DFT results

Formula & Symmetry & Case & Theory & Result \\
\hline
BPSe$_4$ & I$\bar{4}$ & positive charge carriers (holes) & HSE06+SOC & peak thermoelectric power factor per relaxation time at 300 K 8.6 ×10¹⁰ W/(m K² s); peak thermoelectric power factor per relaxation time at 600 K 23 ×10¹⁰ W/(m K² s); peak thermoelectric power factor per relaxation time at 900 K 35 ×10¹⁰ W/(m K² s) \\
sodium gallium rhodium oxide (Na$_3$Ga$_2$RhO$_6$) & C2/m & - & r²SCAN & conduction-band effective mass 4° off the bc-plane normal 2.5 m0; m$_e$*[010] 3.9 m0; m$_e$* at 4° from c 4.7 m0 \\
CsRb2SbI6 & R3 & - & r²SCAN+rVV10 & V$_{zz}$(Cs) 3.78 ×10²¹ V/m²; EFG asymmetry parameter η at the Cs site 0.00; size of the Cs NMR quadrupolar coupling C$_Q$ 0.313 MHz; frequency of the uppermost Cs NQR line 0.067 MHz; V$_{zz}$(Sb) -0.25 ×10²¹ V/m²; EFG asymmetry parameter η at the Sb site 0.00 \\
LiAgS & F-43m & - & HSE06 & frequency of the lowest Γ-point optical mode (negative values denote imaginary frequencies) 145.6 1/cm \\
hafnium gallium carbide (Hf$_5$Ga$_2$C$_3$) & R$\bar{3}$m & at 4 gigapascals & r²SCAN & change in cell volume -2.344 % \\
Na6Si2S7 & C2/c & - & r²SCAN & hole effective mass at 21° from the a axis 4.5 m0; hole effective mass along b 8.5 m0; hole effective mass m$_h$* at 2° to the [101] axis 8.7 m0 \\
R3m BaTiO3(11-20) on Pnma ScAlO3(100) & - & - & r²SCAN+rVV10 & ideal work of separation 1.81 J m-2; shortest interatomic distance across the interface 1.80 angstrom; interface dipole barrier -0.17 eV \\
silver indium fluoride (Ag$_3$InF$_8$) & P1 & - & r²SCAN & hole effective mass m$_h$* at 5° to the [10$\bar{1}$] axis 0.89 m0; hole effective mass m$_h$* at 17° to the [101] axis 3.0 m0 \\